Calculated properties

Q: What does r2SCAN+SOC give for CB electrons in monoclinic Al2Ca4O11Si2 in C2?
A: The peak τ-scaled power factor σS²/τ at 300 K is 2.9 ×10¹⁰ W/(m K² s), the peak τ-scaled power factor σS²/τ at 600 K is 8.3 ×10¹⁰ W/(m K² s) and the peak τ-scaled power factor σS²/τ at 900 K is 18 ×10¹⁰ W/(m K² s).

Task: estimate the HSE06 result for a palladium dopant on an aluminum site in β-Al2O5Ti (with 25% palladium).
Answer: calculated widest DOS gap near the Fermi level EF 1.951 eV, calculated HOMO-LUMO gap 1.951 eV, total spin magnetic moment of the cell 1 Bohr magnetons and maximum local spin moment 0.585 Bohr magnetons

Task: estimate the SCAN result for rhombohedral Au8F6S in R-3 (remark: doubtful: it includes the strain energy of another functional's geometry).
Answer: ΔEf -0.50 eV atom⁻¹

Q: What does r2SCAN and r2SCAN+rVV10 give for BaGa4Se7 in Pc (remark: signs depend on the cell's orientation)?
A: The r33 (electronic contribution) is -2.62 pm/V, the r23 (electronic contribution) is 1.39 pm/V, the r51 (electronic contribution) is 1.46 pm/V, the r13 (electronic contribution) is 1.39 pm/V, the r42 (electronic contribution) is 1.37 pm/V and the r53 (electronic contribution) is -0.77 pm/V.

Task: estimate the r2SCAN result for Hf3PtN in Cmcm.
Answer: bare Drude plasma energy 3.47 eV, minimum unscreened plasma energy over polarizations 2.98 eV, energy of the lowest plasmon mode 15.78 eV, −ε′/ε″ (633 nm) 0.04, solar-weighted absorptance of an optically thick sample 46 % and visible transmittance T_vis at a film thickness of 10 nm 28 %

Task: estimate the r2SCAN+rVV10 result for Th3P4-type As4Th3 (remark: without LO-TO splitting).
Answer: maximum zone-center phonon frequency (no LO-TO splitting) 194 cm-1

Q: What does r2SCAN give for monoclinic GaNi4Ti in C2/m (remark: metallic, and in good metals electrons carry most of the heat)?
A: The B/G is 2.82, the longitudinal speed of sound is 5.85 km/s, the shear wave velocity is 2.87 km/s, the mean sound velocity vm is 3.22 km/s, the Debye temperature (ΘD) is 423 K and the κph,min is 1.3 W m-1 K-1.

Q: What does r2SCAN give for trigonal AgCs3O8Te2 in P-3m1?
A: The n-type DOS effective mass is 0.47 mₑ, the conduction-band effective DOS at 300 K is 8.2e+18 cm^-3, the ΔE to next CB is 1.13 eV, the effective hole mass is 6.9 mₑ, the hole density-of-states effective mass is 18 mₑ and the effective density of states in the valence band at 300 K is 2e+21 cm^-3.

Task: estimate the r2SCAN+rVV10 result for monoclinic BaC2O4·2H2O in P2_1/c (remark: without LO-TO splitting).
Answer: maximum zone-center phonon frequency (no LO-TO splitting) 3466 cm-1

Q: What does r2SCAN give for rhombohedral AcBi2O6Tl in R3?
A: The distance to the convex hull is 108 meV atom⁻¹, the cohesion energy is 4.41 eV atom⁻¹, the volumetric mass density is 9.37 g/cm^3 and the formation energy per atom including spin-orbit coupling is -1.587 eV atom⁻¹.

In the lab, unstrained CSi (6H, P63mc) shows a hole mass of 1 m_e (single overall value).
Q: What does optB88-vdW give for 6H-CSi in P6_3mc (strained +2.25% in shear between [1-100] and [11-20])?
A: The harmonic mean of the directional hole effective masses is 0.715 mₑ.

Q: What does r2SCAN give for FeCo4Al3 in P4/mmm (on the lattice of FeCo4Ga3)?
A: The lowest zone-center optical phonon frequency (negative if imaginary) is 124.5 cm-1.